tetragonal SrZn2P [I-4m2]
functional: optB88-vdW
conventional cell volume (Z = 2): 180.7 Å³
volume per atom: 22.59 Å³

KMoCl5 [C2/c]
functional: r2SCAN+U+rVV10
unit cell volume (28 atoms): 778.7 Å³
volume per atom: 27.81 Å³

monoclinic C7H4FO5PZn2 [P21/c]
functional: r2SCAN+rVV10
unit-cell volume: 894.4 Å³
number of atoms in the cell: 80

LuF3 [Pnma]
functional: DFT-r2SCAN
unit cell volume: 185.4 Å³
number of formula units Z: 4

trigonal Pb4Cd2Se5Te [P-3m1]
functional: DFT-PBEsol
unit cell volume: 324.6 Å³
number of atoms in the cell: 12

NiPt2Te6 [R-3]
functional: DFT-PBEsol
unit cell volume (hexagonal axes): 633.9 Å³
number of formula units Z: 3

orthorhombic Bi2MoO6 [Aea2]
functional: DFT-r2SCAN
conventional cell volume (36 atoms): 506.3 Å³

ZnAl2S4 [I-4]
functional: DFT-PBEsol
unit-cell volume (14 atoms): 285.0 Å³

rhombohedral GaIn6As5Sb2 [R3m]
functional: revPBE+D3(BJ)
volume of the unit cell (hexagonal axes): 1231 Å³
number of formula units Z: 3

monoclinic AgH4C2N3Te2 [P21/c]
functional: rVV10
volume of the conventional unit cell: 765.3 Å³
number of formula units Z: 4
volume per atom: 15.94 Å³

monoclinic C13H11Cl2N2Sb [P21/m]
functional: r2SCAN+rVV10
conventional cell volume (Z = 2): 648.4 Å³

TiF [R-3m]
functional: HSE06+D3(BJ)
conventional cell volume (hexagonal axes, 12 atoms): 149.5 Å³
volume per atom: 12.46 Å³

triclinic LiTe [P-1]
functional: DFT-r2SCAN
cell volume: 111.3 Å³
number of atoms in the cell: 4

trigonal CaHf2N3 [P-3m1]
functional: DFT-r2SCAN
unit-cell volume (Z = 1): 74.76 Å³

Ca2Rh3GaGe4 [P-4m2]
functional: DFT-r2SCAN
cell volume (Z = 1): 181.9 Å³
volume per atom: 18.19 Å³

rhombohedral Li3InO3 [R-3]
functional: DFT-r2SCAN
volume of the unit cell (hexagonal axes): 421.7 Å³
number of formula units Z: 6

Pb3In2S6 [P3m1]
functional: DFT (LDA)
volume of the unit cell: 300.5 Å³
number of formula units Z: 1

orthorhombic LuTeF [Cmcm]
functional: r2SCAN+D3(BJ)
conventional cell volume: 276.8 Å³
number of formula units Z: 4

trigonal Bi2Se3 [P-3c1]
functional: rev-vdW-DF2
conventional cell volume (Z = 14): 2134 Å³

monoclinic Cu2Be7Te8 [Pm]
functional: DFT-r2SCAN
volume of the unit cell (Z = 1): 374.0 Å³

Ta12O29(PO4) [C2]
functional: DFT-r2SCAN
unit cell volume (Z = 2): 1249 Å³
volume per atom: 13.58 Å³

tetragonal Y2PtAg [P4/mmm]
functional: DFT-r2SCAN
unit cell volume: 89.66 Å³
number of atoms in the cell: 4
volume per atom: 22.42 Å³

MoPt2-type WPt2
functional: DFT-r2SCAN
unit cell volume (Z = 2): 91.02 Å³

Zr10AlGaPb6 [P-31m]
functional: DFT-r2SCAN
volume of the unit cell: 400.1 Å³
number of atoms in the cell: 18